formula  symmetry  functional  Δn at 589 nm (for hν < direct Eg)  n at 589 nm (for ħω < direct Eg)
Sr2Cu(PO4)2  C2/m, no. 12  r2SCAN+U with independent particles and r2SCAN+U's gap, at 589 nm  0.168  1.78
orthorhombic ZnSiN2  Pna21, no. 33  r2SCAN with independent particles and HSE06's gap, at 589 nm  0.033  2.14